First-principles data

| compound | space group | functional | height of the branch point above the valence-band top [eV] |
|---|---|---|---|
| tetragonal Cd₉O₂S₇ | P4̄m2, tetragonal | an estimate of the branch point (r²SCAN+rVV10) | 1.47 |